Calculated properties

| crystal | space group | functional | result |
|---|---|---|---|
| LaCuGa3 | I4mm | r²SCAN | rms displacement at 298 K (La, c) 0.090 Å; rms displacement at 298 K (La, perpendicular to c) 0.074 Å; rms displacement at 298 K (Cu, c) 0.091 Å; rms displacement at 298 K (Cu, perpendicular to c) 0.095 Å; rms displacement at 298 K (Ga, c) 0.090 Å; rms displacement at 298 K (Ga, perpendicular to c) 0.093 Å |
| SrTiSi3O9 | P-6c2 | r²SCAN | rms displacement at 298 K (O, c) 0.099 Å; rms displacement at 298 K (O, perpendicular to c) 0.087 Å |
| YAgOTe | P4/nmm | r²SCAN | rms displacement at 298 K (Ag, c) 0.137 Å; rms displacement at 298 K (Ag, perpendicular to c) 0.134 Å; rms displacement at 298 K (Y, c) 0.085 Å; rms displacement at 298 K (Y, perpendicular to c) 0.076 Å; rms displacement at 298 K (O, c) 0.093 Å; rms displacement at 298 K (O, perpendicular to c) 0.077 Å |
| ScGa2AlO6 | C2/c | r²SCAN | rms displacement at 298 K (Al, a) 0.069 Å; rms displacement at 298 K (Al, b) 0.066 Å; rms displacement at 298 K (Al, c) 0.057 Å; rms displacement at 298 K (O, a) 0.075 Å; rms displacement at 298 K (O, b) 0.072 Å; rms displacement at 298 K (O, c) 0.067 Å |
| layered perovskite K2MgF4 | - | r²SCAN | rms displacement at 298 K (K, c) 0.105 Å; rms displacement at 298 K (K, perpendicular to c) 0.118 Å; rms displacement at 298 K (Mg, c) 0.090 Å; rms displacement at 298 K (Mg, perpendicular to c) 0.079 Å; rms displacement at 298 K (F, c) 0.111 Å; rms displacement at 298 K (F, perpendicular to c) 0.115 Å |
| BaC2O4·2H2O | P2_1/c | r2SCAN+rVV10 | rms displacement at 298 K (Ba, a) 0.117 Å; rms displacement at 298 K (Ba, b) 0.094 Å; rms displacement at 298 K (Ba, c) 0.106 Å; rms displacement at 298 K (H, a) 0.172 Å; rms displacement at 298 K (H, b) 0.172 Å; rms displacement at 298 K (H, c) 0.188 Å |